{"compound": "CoZnSn2O6", "space_group": "R3", "method": "SevenNet-l3i5 (machine-learned potential)", "cell volume (hexagonal axes) [Å³]": 355.6, "number of formula units Z": 3, "volume per atom [Å³]": 11.85}
{"compound": "BaPt2O4", "space_group": "I4_1/a", "method": "r2SCAN meta-GGA", "volume of the conventional unit cell [Å³]": 413.3, "number of atoms in the cell": 28}
{"compound": "Mo3Bi", "space_group": "P-3m1", "method": "r2SCAN+rVV10", "unit-cell volume [Å³]": 1619, "number of formula units Z": 20, "volume per atom [Å³]": 20.24}
{"compound": "Na2ZnGe2Se6", "space_group": "I4/mcm", "method": "AM05", "unit cell volume [Å³]": 1171, "number of atoms in the cell": 44}
{"compound": "Zr2Ta3Ru", "space_group": "P6_3/mmc", "method": "r2SCAN meta-GGA", "unit cell volume (12 atoms) [Å³]": 231.2}
{"compound": "W3Mo", "space_group": "I4/mmm", "method": "r2SCAN meta-GGA", "unit cell volume (16 atoms) [Å³]": 253.5}
{"compound": "TiTa2Ge2", "space_group": "P4/mbm", "method": "PET-MAD-S 1.6 (machine-learned potential)", "unit cell volume [Å³]": 162.3, "number of formula units Z": 2, "volume per atom [Å³]": 16.23}
{"compound": "HfZr2TaO8", "space_group": "I-42m", "method": "GGA-PBEsol", "volume of the conventional unit cell (Z = 2) [Å³]": 261.7}
{"compound": "In2TeSe", "space_group": "Cm", "method": "PET-OMat-S+D3(BJ) (machine-learned potential)", "cell volume V (24 atoms) [Å³]": 776.4}
{"compound": "MgBe2ZnSe4", "space_group": "P-42m", "method": "HSE06 hybrid DFT", "unit cell volume [Å³]": 165.5, "number of formula units Z": 1}
{"compound": "AlAsSnSe", "space_group": "P3m1", "method": "MACE-MPA-0+D3(BJ) (machine-learned potential)", "volume of the conventional unit cell [Å³]": 108.3, "number of formula units Z": 1}
{"compound": "Li4Cu4PAs3", "space_group": "Amm2", "method": "MACE-MPA-0 (machine-learned potential)", "cell volume [Å³]": 369.9, "number of formula units Z": 2}
{"compound": "Mg4HfSnSi2N8", "space_group": "P1", "method": "GGA-PBE", "unit cell volume [Å³]": 198.0, "number of formula units Z": 1}
{"compound": "CmNiAl2", "space_group": "Cmcm", "method": "r2SCAN meta-GGA", "volume of the conventional unit cell [Å³]": 290.2, "number of atoms in the cell": 16}
{"compound": "EuTa2O6", "space_group": "Pnma", "method": "r2SCAN meta-GGA", "unit cell volume (Z = 4) [Å³]": 466.9}
{"compound": "CdZnSe2", "space_group": "I-42d", "method": "Stillinger-Weber (force field)", "unit cell volume [Å³]": 401.9, "number of formula units Z": 4}
{"compound": "Y3Li2Ag", "space_group": "P4/mmm", "method": "GGA-PBEsol", "cell volume [Å³]": 144.9, "number of atoms in the cell": 6}
{"compound": "Na4Al3HSi3O12", "space_group": "P-43n", "method": "r2SCAN meta-GGA", "volume of the conventional unit cell (46 atoms) [Å³]": 665.2}
{"compound": "CdSbAs", "space_group": "P3m1", "method": "r2SCAN+rVV10", "cell volume V [Å³]": 73.26, "number of atoms in the cell": 3}
{"compound": "K4Ce3AcSe8", "space_group": "R-3m", "method": "r2SCAN+rVV10", "volume of the unit cell (hexagonal axes, Z = 3) [Å³]": 1528, "volume per atom [Å³]": 31.83}
{"compound": "W2BS2", "space_group": "P6_3/mmc", "method": "r2SCAN meta-GGA", "cell volume V (Z = 2) [Å³]": 159.0}
{"compound": "orthorhombic platinum monosilicide", "method": "DFT-LDA", "volume of the conventional unit cell (Z = 4) [Å³]": 118.0, "volume per atom [Å³]": 14.75}
{"compound": "Fe6Ge2B", "space_group": "P-62m", "method": "r2SCAN meta-GGA", "cell volume V (Z = 1) [Å³]": 102.4}
{"compound": "SiSn", "space_group": "R3m", "method": "PET-OMAD-S (machine-learned potential)", "unit cell volume (hexagonal axes) [Å³]": 1130, "number of formula units Z": 21}